formula & space group & functional & result \\
\hline
AgAlSeS & I2_12_12_1, no. 24 & LAK & cell volume (16 atoms) 381.9 Å³ \\
Ag5Sn & R32, no. 155 & DFT-r2SCAN & cell volume (hexagonal axes) 328.2 Å³; number of formula units Z 3 \\
Th12Co6Zn & Im-3, no. 204 & DFT-r2SCAN & unit cell volume (38 atoms) 966.0 Å³; volume per atom 25.42 Å³ \\
Sc3Si5 & P-62m, no. 189 & r2SCAN+rVV10 & conventional cell volume 132.7 Å³; number of formula units Z 1 \\